Calculated properties

Q: What does r²SCAN give for orthorhombic TaRhAu (space group Imm2)?
A: The energy of formation is -0.40 eV per atom.